Q: What does PBEsol, with the gap widened to HSE06's give for Al2 S3 [R-3c, no. 167]?
A: The electronic permittivity with the gap widened to HSE06's is 6.4 and the static permittivity with the gap widened to HSE06's is 13.8.

Task: estimate the PBEsol, with the gap widened to HSE06's result for ordered Ga0.5Al0.5Te [P63mc, no. 186] (carriers: electrons).
Answer: electronic permittivity with the gap widened to HSE06's 7.8 and static permittivity with the gap widened to HSE06's 9.4

Task: estimate the PBEsol, with the gap widened to HSE06's result for Au7 Br1 Cs4 Rb4 [P-43m, no. 215] (carriers: holes).
Answer: electronic permittivity with the gap widened to HSE06's 4.9 and static permittivity with the gap widened to HSE06's 10.1

Q: What does PBEsol, with the gap widened to HSE06's give for ordered BeGe0.5Si0.5P2 [I-4, no. 82]?
A: The electronic permittivity with the gap widened to HSE06's is 8.9 and the static permittivity with the gap widened to HSE06's is 10.1.